First-principles data

Within r2SCAN, NpOS (P4/nmm, tetragonal) is found to have an energy above the convex hull of 0.0 meV per atom, a cohesive energy of 6.23 eV atom⁻¹, an electronic DOS g(EF) of 0.05 per eV per atom, a band-structure Sommerfeld coefficient γ_band of 0.33 mJ/(mol K²), a density ρ of 9.65 g cm⁻³ and a DFT+SOC formation energy of -2.838 eV atom⁻¹. Experiment gives it a density of 9.71 g/cm³ (tetragonal).
TiMoRuCo3 (R3m) was studied in PBEsol+DMFT, where its γ equals 28.632 mJ/(mol K²).
Within r2SCAN, Ca₃Ni₇B₂ (R3̄m, rhombohedral) is found to have a CV at 50 K of 47 J/(mol K), a CV at 100 K of 145 J/(mol K), a CV at 200 K of 229 J/(mol K), a CV at 298 K of 262 J/(mol K), a CV at 600 K of 288 J/(mol K) and a CV at 1000 K of 295 J/(mol K).
Within PBEsol+DMFT, Ta₄Nb₄Mo (I4/mmm, tetragonal) is found to have a γ of 25.866 mJ/(mol K²).